| Crystal | Symmetry | System | expt. | Theory | Remark | Computed band-gap energy [eV] |
|---|---|---|---|---|---|---|
| rhombohedral C1 O1 S1 | #160 | -1% biaxial strain in the (10-10) plane | - | DD-r2SCANH | - | 8.51 |
| orthorhombic Au3 In4 Sb2(010) slab | #71 | 4.7 Å film | - | PBEsol | - | 0.00 |
| α-MoO3 | Pnma | - | band gap = 3.05 eV (orthorhombic layer structure, Pbnm, 298 K) | HSE06 | - | 3.31 |
| hexagonal In3 Rh2 Y3 | #189 | - | - | r2SCAN | - | 0.00 |
| rhombohedral Li4 Sm3 Tb1 Te8 | #166 | - | - | HSE06 | 4f levels left out | 1.39 |
| LuBiC3N6 | R3 | -2% biaxial strain in the (0001) plane | - | r2SCANh | - | 3.76 |
| tetragonal Ga1 Hf1 O6 Sb1 | #102 | - | - | HSE06 | - | 4.33 |
| RbSb2O4(PO4) | C2/c | - | - | HSE06 | - | 4.32 |
| Tl3Bi2CrTe6 | C2/m | - | - | r2SCAN+rVV10 | - | 0.00 |
| rhombohedral Ag2 Al1 Au1 Sc4 | #166 | - | - | PBEsol | - | 0.00 |
| Zr2CrNi9 | P4/mmm | - | - | r2SCAN | - | 0.00 |
| monoclinic Cr4 Fe1 Mg1 O8 | #8 | - | - | HSE06 | - | 2.81 |
| orthorhombic Ga1 Rb1 S2 | #40 | - | - | HSE06 | - | 4.02 |
| La5Ga4SnSb10 | P1 | - | - | HSE06 | - | 0.00 |
| monoclinic Br1 Te1 Tl3 | #12 | +3% biaxial strain in the (100) plane, other dimensions held | - | evGW@r2SCAN | - | 1.26 |
| monoclinic Ce1 La2 Rb3 Te6 | #12 | - | - | HSE06 | - | 2.22 |